Calculated properties

Crystal  Theory  Shortest distance across [Å]
P43212 ZnP2(001) on P3221 SiO2(01-11)  r2SCAN+rVV10  1.66
6H SiC(10-10) on R-3m LaCuO2(01-12)  r2SCAN+rVV10  1.65